First-principles data

Task: estimate the HSE06+D3 result for BS in No. 164.
Answer: cell volume 53.24 Å³ and number of formula units Z 2

Task: estimate the DFT (PBEsol) result for Li$_{2}$TaTi in No. 25.
Answer: cell volume 66.87 Å³, number of formula units Z 1 and volume per atom 16.72 Å³

Q: What does DFT (PBEsol) give for AgCLiO$_{3}$ in No. 9?
A: The cell volume is 265.4 Å³ and the number of formula units Z is 4.

Q: What does DFT (r2SCAN) give for AuIn$_{5}$La in No. 123?
A: The cell volume is 179.2 Å³, the number of atoms in the cell is 7 and the volume per atom is 25.60 Å³.

Task: estimate the DFT (PBE) result for Ag2GaAlO4 in P-6m2.
Answer: cell volume 190.9 Å³ and number of formula units Z 2

Task: estimate the DFT (r2SCAN) result for Al$_{2}$EuGa$_{2}$ in No. 139.
Answer: cell volume (Z = 2) 199.6 Å³

Task: estimate the DFT (r2SCAN) result for CGe$_{7}$Si$_{8}$ in No. 5.
Answer: cell volume (Z = 2) 624.5 Å³

Q: What does DFT (r2SCAN) give for BaS$_{4}$Zr in No. 15?
A: The cell volume (Z = 4) is 725.6 Å³.

Q: What does rev-vdW-DF2 give for Y2GeI2 in R-3m?
A: The cell volume (hexagonal axes) is 481.5 Å³ and the number of formula units Z is 3.

Q: What does rSCAN give for HgLiPtTa in No. 216?
A: The cell volume is 256.7 Å³ and the number of formula units Z is 4.

Task: estimate the GFN1-xTB (tight binding) result for CdCu$_{2}$I$_{4}$ in No. 121.
Answer: cell volume (Z = 2) 467.2 Å³

Task: estimate the MACE-MPA-0 (machine-learned potential) result for AlAsGaIn$_{2}$Sb$_{3}$ in No. 38.
Answer: cell volume 503.0 Å³ and number of atoms in the cell 16

Q: What does DFT (r2SCAN) give for CoErSi$_{2}$ in No. 63?
A: The cell volume (16 atoms) is 252.1 Å³.

Q: What does DFT (LDA) give for BiNbS$_{6}$Sr in No. 149?
A: The cell volume (9 atoms) is 210.5 Å³.

Q: What does DFT (r2SCAN) give for CuLuO$_{2}$ in No. 194?
A: The cell volume (8 atoms) is 115.7 Å³.

Task: estimate the rev-vdW-DF2 result for As$_{2}$Cu$_{2}$O$_{4}$Te$_{2}$Y in No. 139.
Answer: cell volume (Z = 2) 358.5 Å³ and volume per atom 16.30 Å³

Q: What does DFT (LDA) give for C$_{2}$SiSn in No. 115?
A: The cell volume is 49.79 Å³, the number of formula units Z is 1 and the volume per atom is 12.45 Å³.

Task: estimate the LAK result for ceria (CeO$_{2}$) in No. 225.
Answer: cell volume 166.0 Å³ and number of formula units Z 4

Q: What does r2SCAN+rVV10 give for Ru$_{2}$Ta$_{3}$V in No. 65?
A: The cell volume (12 atoms) is 185.3 Å³.

Q: What does DFT (r2SCAN) give for Y2PN in P4/mmm?
A: The cell volume (Z = 1) is 76.10 Å³.

Q: What does DFT (LDA) give for Au$_{2}$CsSc$_{3}$Te$_{6}$ in No. 12?
A: The cell volume is 691.5 Å³ and the number of atoms in the cell is 24.

Task: estimate the DFT (PBEsol) result for Ba$_{3}$NSn in No. 194.
Answer: cell volume (Z = 2) 326.7 Å³

Task: estimate the r2SCAN+rVV10 result for Ba$_{2}$S$_{9}$U$_{3}$ in No. 15.
Answer: cell volume (56 atoms) 1574 Å³

Q: What does PET-OMat-S (machine-learned potential) give for Fe$_{4}$Hf$_{5}$Ni$_{2}$Ti in No. 139?
A: The cell volume (24 atoms) is 364.7 Å³ and the volume per atom is 15.20 Å³.